Calculated properties

When BaRh2F12 [P-1] is calculated with r2SCAN+rVV10, the E_above_hull is 0.0 meV per atom, the cohesive energy per atom is 3.81 eV/atom and the mass density is 4.74 g/cm³.
We ran r2SCAN+rVV10 on KCmGeSe4 [P21, No. 4] and found that its E_above_hull is 0.0 meV per atom, its cohesive energy per atom is 4.12 eV/atom, its mass density is 5.61 g/cm³, its total magnetic moment is 0.00 μB per formula unit and its E_form (SOC) is -1.258 eV/atom.
We ran r2SCAN+U+rVV10 on CsMnAcBr6 [P-31c] and found that its E_above_hull is 119 meV per atom, its mass density is 4.00 g/cm³ and its E_form (SOC) is -1.853 eV/atom.
When C15H10BrFO2S [P-1, No. 2] is calculated with r2SCAN+rVV10, the E_above_hull is 273 meV per atom, the cohesive energy per atom is 5.14 eV/atom and the mass density is 1.84 g/cm³.
We ran DFT-r2SCAN on Ga1 Ni1 Se8 V3 [R3m, No. 160] and found that its E_above_hull is 5 meV per atom, its cohesive energy per atom is 4.00 eV/atom and its mass density is 5.61 g/cm³.
When Hf1 O9 Rh2 Sr4 [P321, No. 150] is calculated with DFT-r2SCAN, the E_above_hull is 0.0 meV per atom, the cohesive energy per atom is 5.74 eV/atom, the mass density is 6.61 g/cm³ and the E_form (SOC) is -2.617 eV/atom.
We ran r2SCAN+rVV10 on Ag3InAl2Se6 [I-4] and found that its E_above_hull is 1 meV per atom, its cohesive energy per atom is 3.63 eV/atom and its mass density is 5.28 g/cm³.
We ran r2SCAN+rVV10 on B1 cesium chloride and found that its E_above_hull is 39 meV per atom, its cohesive energy per atom is 3.35 eV/atom and its mass density is 3.37 g/cm³. In the lab, CsCl (Fm-3m) shows a density of 3.23 g/cm³ (halite type, high-temperature phase). In the lab, CsCl (Pm-3m) shows a cohesive energy of 153.1 kcal/mol, or 3.32 eV per atom.